Computed values

| formula | symmetry | method | result | experiment |
|---|---|---|---|---|
| Cs4SrMg3F12 | R-3m | r2SCAN meta-GGA | energy above the hull (EAH) 0.0 meV/atom; energy of cohesion 4.58 eV per atom; ρ 4.35 g cm⁻³ | - |
| LaCaSrSbO6 | P-1 | r2SCAN meta-GGA | energy above the hull (EAH) 51 meV/atom; energy of cohesion 5.58 eV per atom; ρ 5.52 g cm⁻³; formation energy per atom including spin-orbit coupling -2.841 eV per atom | - |
| ZnIn2Te4 (zinc indium telluride) | I-42m | r2SCAN+rVV10 | energy above the hull (EAH) 0.0 meV/atom; energy of cohesion 2.90 eV per atom; ρ 5.69 g cm⁻³; formation energy per atom including spin-orbit coupling -0.464 eV per atom | ZnIn2Te4 (defect chalcopyrite, I-4): density = 5.83 g/cm³ |
| RuK4O4 | I4/m | r2SCAN meta-GGA | energy above the hull (EAH) 0.0 meV/atom; energy of cohesion 3.76 eV per atom; ρ 3.28 g cm⁻³ | - |